DFT results

## ZnBiLaO4 [Pc, #7]
r2SCAN+rVV10 results
atomic volume: 14.7 Å³/atom

## K2RbTlCl4 [P2/m, #10]
DFT (r2SCAN) results
atomic volume: 32.8 Å³/atom

## Ir2RhSc3 [P4/mmm, #123]
DFT (r2SCAN) results
atomic volume: 16.6 Å³/atom

## PdCu2Rb2Br6 [C2/m, #12]
r2SCAN+rVV10 results
atomic volume: 28.3 Å³/atom

## Ta3Ir12Ge2 [C222]
DFT-PBEsol results
atomic volume: 15.0 Å³/atom

## Ta5Mo4Zn [P4/mmm]
DFT (r2SCAN) results
atomic volume: 16.5 Å³/atom

## AlFe2NiTe2 [P63/mmc, #194]
DFT (r2SCAN) results
atomic volume: 20.3 Å³/atom

## Al2Zn2Ti2Hf [C2/m, #12], +2.25% biaxial strain in the (001) plane
DFT-PBEsol results
atomic volume: 16.4 Å³/atom

## La2AgP2O [C2/m]
DFT (r2SCAN) results
atomic volume: 21.2 Å³/atom

## TcW8Si [Pmma, #51]
DFT (r2SCAN) results
atomic volume: 15.4 Å³/atom

## Al3Ca2Ge [R-3m, #166]
r2SCAN+rVV10 results
atomic volume: 20.5 Å³/atom

## Ni3NbP4O16 [Pm, #6]
r2SCAN+U results
atomic volume: 11.4 Å³/atom

## Mo3VTa2 [P4/mmm, #123]
DFT (r2SCAN) results
atomic volume: 15.9 Å³/atom

## ordered Sc0.25In0.5Al0.25N [Pm, #6]
DFT-PBEsol results
atomic volume: 13.8 Å³/atom

## La2CaO4 [Pnma, #62]
DFT (r2SCAN) results
atomic volume: 15.8 Å³/atom

## MnZr2 [P-3m1, #164]
DFT (r2SCAN) results
atomic volume: 20.3 Å³/atom